Simulation summary

We ran r²SCAN on the magnesium aluminum nitride Mg₃Al₂N₄ in #15 (temperature: 600 K) and found that its lattice thermal conductivity is 4.9 W m⁻¹ K⁻¹, its lattice thermal conductivity κl in the absence of isotopic disorder is 4.9 W m⁻¹ K⁻¹, its κL at 100 nm grain size is 4.2 W m⁻¹ K⁻¹, its lattice thermal diffusivity is 1.4 mm²/s, its volumetric heat capacity at constant volume is 3.46 MJ/(m³ K) and its heat-capacity-weighted phonon–phonon linewidth in per cent of frequency is 4.5.
When the bismuth titanium ruthenium oxide BiTiRuO₆ in #149 (temperature: 300 K) is calculated with r²SCAN, the third- to second-order force ratio F3/F2 in percent at classical thermal displacements is 15, the percentage of the inverse lifetime of heat-carrying phonons due to four-phonon collisions is 15 and the wave-like tunneling share of κL in percent is 16.